Simulation summary

r²SCAN gives Sr$_{2}$RuNbO$_{6}$ (space group I4/m) a total magnetic moment of 1.00 μB per formula unit. r²SCAN predicts that HfAl$_{2}$ (space group Fd$\bar{3}$m) has a total magnetic moment of 0.00 μB per formula unit. LAK gives W2VN3 (space group P-6) (remark: doubtful; another spin order may be lower) a total magnetic moment of 1.36 μB per formula unit. r²SCAN predicts that La$_{6}$Co$_{5}$GeC$_{5}$ (space group Pmmm) has a total magnetic moment of 0.00 μB per formula unit. PBE gives Ru2CoCuAl2 (space group P2/m) (remark: another spin order may be lower) a total magnetic moment of 1.49 μB per formula unit. PBE gives NaSr$_{2}$IO$_{6}$ (space group P2$_{1}$/c) a total magnetic moment of 0.00 μB per formula unit. r²SCAN gives Ni3RhSi2 (space group Pmc21) a total magnetic moment of 0.00 μB per formula unit. r²SCAN gives rocksalt InSe a total magnetic moment of 0.00 μB per formula unit. r2SCAN+rVV10 gives MgAl$_{2}$Te$_{4}$ (space group I$\bar{4}$2m) a total magnetic moment of 0.00 μB per formula unit. r2SCAN+rVV10 predicts that Sc$_{2}$MoO$_{6}$ (space group P321) has a total magnetic moment of 0.00 μB per formula unit. r²SCAN gives Ta3GaGe4As (space group C2) a total magnetic moment of 0.00 μB per formula unit. r2SCAN+rVV10 predicts that Ir$_{2}$SbAsTe$_{2}$ (space group P2$_{1}$) has a total magnetic moment of 0.00 μB per formula unit.